Compound & Symmetry & Method & Magnetic anisotropy constant K (r²SCAN, self-consistent) [MJ/m³] & E$_{MCA}$ per magnetic atom (self-consistent r2SCAN+SOC) [meV] \\
\hline
Mn2IrGa & I-4m2 & r2SCAN with spin-orbit coupling, self-consistent & 4.95 & 0.857 \\